lanthanum fluoroselenide in P63/mmc by DFT-r2SCAN => magnetic moment per formula unit 0.00 μB
NpAsSe in P4/nmm by OFR2 (remark: another spin order may be lower) => net magnetic moment 3.67 μB per formula unit
ZnCa2As2 in Cmc21 by r2SCAN+rVV10 => total magnetic moment 0.00 μB per formula unit
S2O3Cl4 in P-1 by r2SCAN+D4 => net moment per formula unit 0.00 μB
Ca12Bi7InGe12O48 in R-3 by r2SCANh => magnetic moment 0.00 μB per formula unit
V2CrO7 in C2 by r2SCAN+U => total magnetic moment 2.0 μB per formula unit
magnetite (Fe3O4) in Fd-3m by vdW-DF2 => net magnetic moment 4.00 μB per formula unit
CaMnF4 in I4/mcm by AM05+U (remark: other calculations of this phase find no net moment) => total magnetic moment 5.00 μB per formula unit
Cu2Sb-type MnAlGe in P4/nmm by DFT-r2SCAN => net moment m per formula unit 2.39 μ_B
Ta5VP2 in C2 by DFT-r2SCAN => magnetic moment per formula unit 0.00 μB
LaMnO3 in Pm-3m by LAK => total magnetic moment 4.0 μB/formula unit
TiWCu4 in F-43m by SCAN (remark: another spin order may be lower) => net moment 2.74 μB/formula unit
Mn3CdS4 in I-42m by DFT-r2SCAN => magnetic moment per formula unit 0.00 μB
BeLi2Cl4 in Pnma by r2SCAN0 => total spin moment 0.00 μB/formula unit
Al3ZnCu6 in P21/m by DFT-r2SCAN => magnetic moment 0.00 μB/formula unit
Be3O2F2 in P-4m2 by r2SCAN+rVV10 => total spin moment 0.00 μB/formula unit
MnRh5Co2 in I4/mmm by DFT-PBEsol (remark: another spin order may be lower) => net magnetisation 5.63 μB per formula unit
Cu2NiSiS4 in I-42m by DFT-r2SCAN (remark: not the ground state) => magnetic moment 1.88 μB/formula unit
Co5Ti in F-43m by mTASK (remark: doubtful; another spin order may be lower) => total magnetic moment 7.75 μB per formula unit
sodium iodide in R-3m by r2SCAN+rVV10 => net magnetisation 0.00 μB per formula unit
ScOI in I4/m by r2SCAN+rVV10 => magnetic moment 0.00 μB/formula unit
PtBiI in P4/nmm by r2SCAN+rVV10 => net magnetisation 0.00 μB per formula unit
GaTi14Sn4RuO40 in P-1 by DFT-r2SCAN => magnetic moment per formula unit 0.00 μB
VCu2InF7 in Imma by DFT-r2SCAN (remark: another spin order may be lower) => total spin moment per formula unit 2.79 μB
Al4NiBaO8 in Imm2 by DFT-r2SCAN (remark: another spin order may be lower) => net magnetic moment 2.00 μB per formula unit
Tm2B5C in Pmc21 by DFT-PBEsol (remark: 4f moments left out) => magnetic moment 0.00 μB per formula unit
Ca2MnFeSn2 in P4/nmm by DFT-r2SCAN => total magnetic moment 0.00 μB/formula unit
CaLuAlO4 in Pnma by DFT-HSE06 => magnetic moment 0.00 μB/formula unit
CaSnTeO6 in P312 by r2SCAN+rVV10 => total spin moment 0.00 μB/formula unit
NdLi2Te2 in P-3m1 by DFT-r2SCAN (remark: 4f moments left out) => total spin moment 0.00 μB per formula unit
anti-Ruddlesden-Popper Sr4P2O in I4/mmm by DFT-r2SCAN => net moment per formula unit 0.00 μB
Zn2OTe in P21 by r2SCAN+rVV10 => net moment m per formula unit 0.00 μ_B